In3B3As4Sb2 (P3m1, No. 156); r²SCAN; volumetric mass density: 5.649 g cm⁻³; average nearest-neighbour interatomic distance: 2.348 Å; lattice parameter along the a axis: 3.941 Å; unit-cell parameter c: 20.11 Å; average In-site bond length (4 nearest neighbors): 2.603 Å
Mn2Pd5Sb (Pbam); r²SCAN; N(E_F): 0.40 per eV per atom
CaPdSeO6 (P312, No. 149); r²SCAN; C11: 272 GPa; C12: 124 GPa; C13: 65.2 GPa; C33: 135 GPa; C44: 49.7 GPa; C15: -12.2 GPa
TlCdPuBr6 (P-31c); r2SCAN+U; V/N: 37.1 Å³ per atom
DyOs2 (P63/mmc), 189Os Mössbauer spectrum; r²SCAN; mean isomer shift δ (vs. ¹⁸⁹Ir source): -1.40 mm/s
C12H22BN (P2_1, No. 4); r2SCAN+rVV10; C44: 7.9 GPa; C55: 7.8 GPa; C66: 5.1 GPa; C15: -1.2 GPa; C25: -1.7 GPa; C35: 3.9 GPa
AgZn2 (Cmcm, No. 63); r²SCAN; N(E_F): 0.23 per eV per atom
KPdPS4 (P4_2/mnm, No. 136); r2SCAN+rVV10; C11: 35.6 GPa; C12: 30.6 GPa; C13: 9.5 GPa; C33: 22.9 GPa; C44: 3.8 GPa; C66: 26.9 GPa
Bi3TiNbO9 (P2_1, No. 4); r²SCAN; number of electrons in occupied 4d states per Nb atom: 2.5; band center ε_4d − E_VBM of occupied Nb states: -3.91 eV; number of electrons in occupied 2p states per O atom: 4.9; band center ε_2p − E_VBM of occupied O states: -2.52 eV
Ni3GeS (Pmc2_1, No. 26); r²SCAN; number of electrons in occupied 3d states per Ni atom: 8.8; centre of gravity of the occupied Ni 3d states with respect to the Fermi energy: -2.35 eV; number of electrons in occupied 4s states per Ge atom: 1.5; centre of gravity of the occupied Ge 4s states with respect to the Fermi energy: -9.72 eV; number of electrons in occupied 4p states per Ge atom: 3.0; centre of gravity of the occupied Ge 4p states with respect to the Fermi energy: -4.28 eV
GdMoN3(110) surface (C2/c, No. 15), another termination; r²SCAN (remark: perhaps lowered by a distortion); E_surf: 1.27 J m⁻²
CdInVF6 (C2); r2SCAN+U; m_e*: 19.00 m_e